Simulation summary

compound; symmetry; theory; result
ordered Ge0.75Si0.25; P-4m2; GFN1-xTB (tight binding); "volume of the conventional unit cell 94.89 Å³; number of atoms in the cell 4"
K2Mn(SO4)2·2H2O; P-1; MS2; "volume of the conventional unit cell 454.5 Å³; number of atoms in the cell 38; volume per atom 11.96 Å³"
AlGa3Sb4; P-43m; PBE; "volume of the conventional unit cell 240.4 Å³; number of formula units Z 1; volume per atom 30.05 Å³"
ZnSiAs2 (zinc silicon arsenide); R3m; PET-OMat-S (machine-learned potential); volume of the conventional unit cell (hexagonal axes, 12 atoms) 271.2 Å³
Pt2Al3; I4/mmm; HSE06; "volume of the conventional unit cell 147.0 Å³; number of atoms in the cell 10"
MnV4Co2Pd; I4/mmm; PBEsol; volume of the conventional unit cell (16 atoms) 196.6 Å³
TaTi2Al4; I4/mmm; PET-MAD-S 1.6 (machine-learned potential); "volume of the conventional unit cell 224.9 Å³; number of formula units Z 2; volume per atom 16.07 Å³"
PtHgIn; R3m; PBEsol; "volume of the conventional unit cell (hexagonal axes) 194.8 Å³; number of formula units Z 3"
SnSTe; P-6m2; r2SCAN+rVV10; volume of the conventional unit cell (6 atoms) 155.9 Å³
K3Cl2I; P-6m2; optB88-vdW; "volume of the conventional unit cell (Z = 1) 207.4 Å³; volume per atom 34.57 Å³"
Sn2SeTe; Pmn2_1; LDA; "volume of the conventional unit cell 224.5 Å³; number of formula units Z 2"
Ti3B4; Immm; r²SCAN; volume of the conventional unit cell (Z = 2) 135.5 Å³
K2AlHF4; P4/mmm; r²SCAN; volume of the conventional unit cell (8 atoms) 125.0 Å³
Hf4Pt3Au; Pm; PBEsol; "volume of the conventional unit cell 148.9 Å³; number of atoms in the cell 8"
gamma-selenium dioxide; Pmc2_1; r2SCAN+rVV10; "volume of the conventional unit cell (Z = 8) 333.6 Å³; volume per atom 13.90 Å³"
Hf3ZrN4; Imm2; PBE; "volume of the conventional unit cell 189.9 Å³; number of formula units Z 2"